* ScY3S4 (Cmmm): r2SCAN meta-GGA yttrium 4d density of states at the Fermi energy per eV per yttrium atom 0.67, scandium 3d density of states at the Fermi energy per eV per scandium atom 1.07, sulfur 3p density of states at the Fermi energy per eV per sulfur atom 0.074
* Ir7La3Ge2 (R-3m): r2SCAN meta-GGA lanthanum 5d density of states at the Fermi energy per eV per lanthanum atom 0.35, lanthanum 4f density of states at the Fermi energy per eV per lanthanum atom 0.077, iridium 5d density of states at the Fermi energy per eV per iridium atom 0.73, germanium 4s density of states at the Fermi energy per eV per germanium atom 0.027, germanium 4p density of states at the Fermi energy per eV per germanium atom 0.38
* Pt2IrMg3 (Cmmm): r2SCAN meta-GGA iridium 5d density of states at the Fermi energy per eV per iridium atom 0.29, platinum 5d density of states at the Fermi energy per eV per platinum atom 0.12
* ZnPd3Sb8 (R-3): r2SCAN meta-GGA palladium 4d density of states at the Fermi energy per eV per palladium atom 0.19, zinc 3d density of states at the Fermi energy per eV per zinc atom 0.039, antimony 5s density of states at the Fermi energy per eV per antimony atom 0.057, antimony 5p density of states at the Fermi energy per eV per antimony atom 0.55
* PtRu2La4 (Cc): r2SCAN meta-GGA lanthanum 5d density of states at the Fermi energy per eV per lanthanum atom 0.56, lanthanum 4f density of states at the Fermi energy per eV per lanthanum atom 0.054, ruthenium 4d density of states at the Fermi energy per eV per ruthenium atom 0.39, platinum 5d density of states at the Fermi energy per eV per platinum atom 0.077
* AuP2 (Cmmm): r2SCAN meta-GGA gold 5d density of states at the Fermi energy per eV per gold atom 0.22, phosphorus 3p density of states at the Fermi energy per eV per phosphorus atom 0.31
* ZrHf3CN3 (Pm-3m): r2SCAN meta-GGA hafnium 5d density of states at the Fermi energy per eV per hafnium atom 0.37, zirconium 4d density of states at the Fermi energy per eV per zirconium atom 0.54, carbon 2p density of states at the Fermi energy per eV per carbon atom 0.12, nitrogen 2p density of states at the Fermi energy per eV per nitrogen atom 0.095
* Ti3PN2 (P6_3/mmc): r2SCAN meta-GGA titanium 3d density of states at the Fermi energy per eV per titanium atom 1.02, phosphorus 3p density of states at the Fermi energy per eV per phosphorus atom 0.18, nitrogen 2p density of states at the Fermi energy per eV per nitrogen atom 0.21
* Al2GaNi3 (P4/mmm): r2SCAN meta-GGA nickel 3d density of states at the Fermi energy per eV per nickel atom 0.48, gallium 4s density of states at the Fermi energy per eV per gallium atom 0.048, gallium 4p density of states at the Fermi energy per eV per gallium atom 0.25, aluminum 3p density of states at the Fermi energy per eV per aluminum atom 0.23
* BiMgBaSb (I4/mmm): r²SCAN+rVV10 barium 5d density of states at the Fermi energy per eV per barium atom 0.25, bismuth 6s density of states at the Fermi energy per eV per bismuth atom 0.00, bismuth 6p density of states at the Fermi energy per eV per bismuth atom 0.019, antimony 5s density of states at the Fermi energy per eV per antimony atom 0.011, antimony 5p density of states at the Fermi energy per eV per antimony atom 0.42
* Ca2ZnSb (Amm2): r²SCAN+rVV10 calcium 3d density of states at the Fermi energy per eV per calcium atom 0.27, zinc 3d density of states at the Fermi energy per eV per zinc atom 0.003, antimony 5s density of states at the Fermi energy per eV per antimony atom 0.008, antimony 5p density of states at the Fermi energy per eV per antimony atom 0.038
* Sn3Pd4La2Ge (P-4m2): r2SCAN meta-GGA germanium 4p density of states at the Fermi energy per eV per germanium atom 0.33